- tetragonal RuCoSn₈ [I4̄c2]: SevenNet-0 (machine-learned potential) unit cell volume (40 atoms) 924.7 Å³, volume per atom 23.12 Å³
- cubic IrPS [P2₁3]: hybrid DFT (HSE06) unit cell volume 179.2 Å³, number of atoms in the cell 12
- antifluorite Li2Te [Fm-3m]: PET-OMat-S (machine-learned potential) cell volume (12 atoms) 276.1 Å³, volume per atom 23.00 Å³
- monoclinic Y₃CoTe [P2₁/m]: DFT (PBEsol) unit-cell volume (10 atoms) 248.3 Å³
- orthorhombic MgIn₂Ga [Cmcm]: DFT (r2SCAN) unit cell volume (Z = 4) 376.0 Å³, volume per atom 23.50 Å³
- trigonal In₂GaNAs₂ [P3m1]: PET-OMat-S (machine-learned potential) unit cell volume (6 atoms) 136.8 Å³
- TiSi2O6 [C2]: SevenNet-l3i5 (machine-learned potential) unit cell volume 278.7 Å³, number of atoms in the cell 18
- Cd2SnPbP4 [I-4]: DFT (r2SCAN) cell volume V (16 atoms) 420.5 Å³, volume per atom 26.28 Å³